## MgIn10SnTe12Se6 [P1]
r2SCAN+rVV10 results
conventional cell volume: 1014 Å³
number of formula units Z: 1

## yttrium orthoferrite (YFeO3) [R-3]
MACE-MPA-0 (machine-learned potential) results
conventional cell volume (hexagonal axes): 354.7 Å³
number of formula units Z: 6

## Al5AsTe3Se [Imm2]
PET-OMAD-S (machine-learned potential) results
conventional cell volume: 439.1 Å³
number of formula units Z: 2
volume per atom: 21.95 Å³

## Zn2PdO3 [Immm]
r2SCAN+rVV10 results
conventional cell volume (12 atoms): 146.2 Å³

## BaRh2In3 [Cmcm]
r2SCAN meta-GGA results
conventional cell volume: 566.9 Å³
number of formula units Z: 4

## Ge2Si [P3m1]
r2SCAN meta-GGA results
conventional cell volume: 261.5 Å³
number of atoms in the cell: 12

## GaB4P4Sb [Imm2]
r2SCAN meta-GGA results
conventional cell volume (Z = 2): 288.2 Å³

## TiAg [Pm-3m]
MACE-MPA-0 (machine-learned potential) results
conventional cell volume: 35.55 Å³
number of formula units Z: 1